First-principles data

| Formula | Symmetry | Functional | Remark | Result |
|---|---|---|---|---|
| rhombohedral Co2CrTi3(PO4)6 | R3 | DFT-HSE06 | - | theoretical E_gap 1.46 eV |
| monoclinic BaMg11Au | C2/m | DFT-r2SCAN | - | average Ba Bader charge 1.00 e; average Au Bader charge -4.65 e |
| orthorhombic HfZrCoCu | Amm2 | DFT-r2SCAN | elastically unstable | theoretical density 9.76 g/cm^3 |
| tetragonal LaY3Ag4 | P4/mmm | DFT-r2SCAN | - | reflectivity for light of wavelength 450 nm 44 %; reflectivity for light of wavelength 550 nm 39 %; reflectivity for light of wavelength 633 nm 54 %; reflectivity for light of wavelength 650 nm 56 % |